Simulation summary

With r2SCAN, we obtain for hexagonal Li3P (temp. 300 K) a lattice thermal conductivity along the a axis within a single 100 nm grain of 3.2 W m-1 K-1, a b-axis lattice thermal conductivity of a single 100 nm grain of 3.2 W m-1 K-1 and a lattice thermal conductivity κL of an individual 100 nm crystallite along the c axis of 2.8 W m-1 K-1.
Calculations on As2S2Se (space group R-3m) (-0.75% biaxial strain parallel to (0001)) with rev-vdW-DF2 yield a cell volume per atom of 21 Å³ per atom.
With r²SCAN+rVV10, we obtain for the (001) facet of chalcopyrite CuInTe2 (outermost layer a half layer of Te, subsurface CuIn, from the bulk band edges) a CBM depth below vacuum of 4.0 eV.
Calculations on a La dopant on a Sr site in Sr3GaN3 (space group P6_3/m) with r²SCAN with HSE06 band edges yield a (+1/0) thermodynamic transition level above the valence band edge of 1.41 eV and a donor ionization energy (+1/0) of 0.02 eV.
Calculations on Y3AlN (space group Cmcm) with r2SCAN (remark: metallic, and in good metals electrons carry most of the heat) yield a K/μ of 1.46, a vl of 5.84 km s⁻¹, a S-wave velocity VS of 3.49 km s⁻¹, a mean sound speed of 3.87 km s⁻¹, a θD of 410 K and a minimum phonon thermal conductivity of 0.91 W m-1 K-1.
With r²SCAN+rVV10, we obtain for Cu3HfTe4 (space group P-43m) an Im ε_inter at ħω = 3 eV of 12 and an Im ε_inter at ħω = 5 eV of 7.4.
Calculations on La2Mg12Ag7 (space group P-6) with r2SCAN yield an elastic stiffness C11 of 71.1 GPa, an elastic stiffness C12 of 37.8 GPa, an elastic stiffness C13 of 52.4 GPa, an elastic stiffness C33 of 56.5 GPa and an elastic stiffness C44 of 31.7 GPa.
With PET-OMat-S (machine-learned potential), we obtain for TiVO3 (space group Pm-3m) (remark: not the ground state) a longitudinal sound speed in the polycrystalline material of 7.837 km s⁻¹, a transverse elastic wave velocity in the polycrystal of 3.635 km s⁻¹ and a Debye temperature derived from elastic moduli of 540.4 K.
Calculations on a neutral Ti interstitial in Ba2Ti2O5 (space group P4/mmm) (36-atom supercell) with HLE17 yield a near-Fermi-level density of states (DOS, window half-width ≈ 0.4 eV) of 0.473 states/eV per atom.
Calculations on Rb3NiO2 (space group P4_2/mnm) with TASK yield a net magnetic moment μ of 0.2 μB per atom.
With HSE06, we obtain for TlU(AsO4)2 (space group P-3m1) a largest unsigned sphere-projected magnetic moment among uranium sites of 0.88 Bohr magnetons.
With r²SCAN+rVV10 with HSE06 band edges, we obtain for SrTiO3(110) with a SrMg2Bi2(10-11) overlayer a barrier height for holes going from SrMg2Bi2 to SrTiO3 of 3.66 eV and a barrier height for electrons going from SrTiO3 to SrMg2Bi2 of 0.886 eV.
With r2SCAN, we obtain for KPt2S3 (space group R-3m) (temp. 600 K) a phonon thermal conductivity (κph) of 1.6 W m-1 K-1, a κ_lat without phonon-isotope scattering of 1.6 W m-1 K-1, a κ_lat (grain size 100 nm) of 1.3 W m-1 K-1, a thermal diffusivity due to phonons of 0.94 mm²/s, a CV of 1.74 MJ/(m³ K) and a heat-capacity-weighted anharmonic linewidth (% of frequency) of 3.0.
Calculations on Mg30TiVO32 (space group P4/mmm) with r²SCAN+U shifted to the HSE06 gap yield a theoretical absorption onset relative to the band gap of 1.85 eV, a threshold energy for direct absorption of 10 per micrometer of 6.49 eV, an α_direct at λ = 589 nm of 0.00 per μm and a photovoltaic efficiency limit of a 0.5 μm film from direct optical transitions of 0.5 %.
Calculations on AlBAs2 (space group P-4m2) (+1.5% biaxial strain parallel to (001)) with PBEsol+D3(BJ) yield a cell volume per atom of 18 Å³ per atom.
Calculations on CBr3F (space group Pnma) with r²SCAN+rVV10 yield an occupation n_2p per C atom of 1.8, an occupied C 2p band centre relative to the VBM of -5.97 eV, an occupation n_4p per Br atom of 5.0, an occupied Br 4p band centre relative to the VBM of -1.54 eV, an occupation n_2p per F atom of 5.2 and an occupied F 2p band centre relative to the VBM of -6.01 eV.